First-principles data

1. AgGa$_{2}$LiTe$_{4}$ (I-4, no. 82): HSE06 theoretical energy band gap 2.0 eV
2. PtSnTe (P2$_{1}$3, no. 198): HSE06 with spin-orbit coupling theoretical energy band gap 0.3 eV
3. Al$_{6}$Ba$_{5}$ (P-6m2, no. 187): r2SCAN theoretical energy band gap 0.0 eV
4. Au$_{7}$InSr$_{2}$ (P-4m2, no. 115): HSE06 theoretical energy band gap 0.0 eV
5. C$_{14}$H$_{12}$N$_{2}$O$_{4}$SZn (P-1, no. 2): HSE06 theoretical energy band gap 3.5 eV
6. O$_{2}$Rb$_{2}$SSn (Cmcm, no. 63): HSE06 theoretical energy band gap 3.5 eV
7. Co$_{3}$DyP$_{2}$ (Pmmn, no. 59): r2SCAN (remark: 4f levels left out) theoretical energy band gap 0.0 eV
8. BiSb$_{2}$Se$_{4}$ (Cmcm, no. 63): HSE06 with spin-orbit coupling theoretical energy band gap 0.0 eV
9. Mg$_{2}$PSb$_{3}$ (Cmc2$_{1}$, no. 36): GAM theoretical energy band gap 0.3 eV
10. Al$_{2}$InN$_{3}$ (I-4m2, no. 119): ωB97X theoretical energy band gap 8.1 eV
11. AsCsS (C2/m, no. 12): HSE06 theoretical energy band gap 1.2 eV
12. CeCm$_{3}$N$_{4}$ (Cmmm, no. 65): HSE06 theoretical energy band gap 0.0 eV
13. FrNpTe$_{2}$ (P6$_{3}$/mmc, no. 194): HSE06 theoretical energy band gap 1.2 eV
14. BaHoAuTe3 (Cmcm): HSE06 (remark: 4f levels left out) theoretical energy band gap 1.1 eV
15. ScNi2Pt2Au (Imm2), +2.4% biaxial strain in the (001) plane: r2SCAN+rVV10 theoretical energy band gap 0.0 eV
16. Sc2Ni6Si (C2/m), (001) surface, 10.7 Å film: PBEsol theoretical energy band gap 0.0 eV